Simulation summary

crystal, symmetry, theory, largest DMFT instantaneous on-site magnetic moment (z component) [Bohr magnetons], "largest long-time local moment (z component, paramagnetic DMFT) [Bohr magnetons]", energy gap from paramagnetic DMFT [eV]
O6Re2Ru, "P321, No. 150", "r2SCAN+DMFT at 600 K, paramagnetic", 1.31, 0.10, 0.0